Computed values

C₁₂H₁₂N₂O₃ (#2) by r2SCAN+rVV10 -> mean electron effective mass 22.00 electron masses